Computed values

Within r2SCAN+DMFT at 600 K with a fixed double counting, tetragonal NiRh (P4/mmm) (double counting: fixed, kelvin: 600) is found to have a spectral weight on magnetic ions normalised to the total at the poorer edge of the DMFT energy gap, assigned 0 if there is no gap or a broad band sets it of 0.00 %. Within PBEsol+DMFT at 600 K with a fixed double counting, cubic ZrTcZn$_4$ (F$\bar{4}$3m) is found to have a spectral weight on magnetic ions normalised to the total at the poorer edge of the DMFT energy gap, assigned 0 if there is no gap or a broad band sets it of 0.00 %.